r2SCAN+U+rVV10 gives C22H34CoN2O20Zn (P-1) an atomic volume of 8.7 Å³ per atom.